| Formula | Space group | Method | Result |
|---|---|---|---|
| Ba4PdAu | P4/mmm | DFT-r2SCAN | mean imaginary dielectric constant ε₂ due to interband transitions at wavelengths of 800 to 2500 nm 26 |
| triclinic BaCuF8Zn2 | P-1 | r2SCAN+U | E above hull 99 meV/atom; D_calc 4.63 g/cm3 |